{"compound": "holmium nickel arsenide (Ho2NiAs2)", "space_group": "P63/mmc", "method": "r2SCAN meta-GGA", "superconducting Tc at mu* = 0.10 in the absence of 4f moments [K]": 0.00, "superconducting Tc at mu* = 0.16 in the absence of 4f moments [K]": 0.00}